First-principles data

Q: What does r2SCAN+rVV10 give for hexagonal ZnS (10-10) [4H polytype]/tetragonal BaSe3 (100)?
A: The interface separation energy is 0.450 J/m2, the shortest nearest-neighbor distance across the interface is 2.48 Å and the interfacial dipole is 0.166 eV.

Task: estimate the r2SCAN+rVV10 result for rhombohedral CaPtF6 (01-12)/tetragonal InGaSb2 (100) [zincblende (110)].
Answer: interface separation energy 0.547 J/m2, shortest nearest-neighbor distance across the interface 2.00 Å and interfacial dipole 0.620 eV

Task: estimate the r2SCAN+rVV10 result for cubic LuPd (110)/orthorhombic Sc2Te3 (001) (remark: this method failed a lab check: work of separation).
Answer: interface separation energy 1.28 J/m2

Task: estimate the r2SCAN+rVV10 result for hexagonal NbN (10-11)/orthorhombic RuGa2 (111) (remark: this method failed a lab check: work of separation).
Answer: interface separation energy 3.20 J/m2

Task: estimate the r2SCAN+rVV10 result for hexagonal C (0001)/cubic MgAu (110).
Answer: interface separation energy 0.38 J/m2, shortest nearest-neighbor distance across the interface 3.37 Å and V_CPD 0.14 eV

Q: What does r2SCAN+rVV10 give for tetragonal CuMnAs (001)/orthorhombic Ni2Si (001)?
A: The interface separation energy is 3.57 J/m2, the shortest nearest-neighbor distance across the interface is 2.28 Å and the V_CPD is 0.179 eV.

Task: estimate the r2SCAN+rVV10 result for cubic ThSe (100)/tetragonal YSi2 (001).
Answer: interface separation energy 1.37 J/m2, shortest nearest-neighbor distance across the interface 2.80 Å and V_CPD -1.81 eV

Task: estimate the r2SCAN+rVV10 result for rhombohedral Sb2Te3 (0001)/cubic GeTe (111).
Answer: interface separation energy 0.485 J/m2 and shortest nearest-neighbor distance across the interface 3.13 Å